Within r2SCAN, SrIrO3 (C2/c) is found to have a permittivity at 633 nm (ε1) of 5.7 and a permittivity at 633 nm (ε2) of 8.8.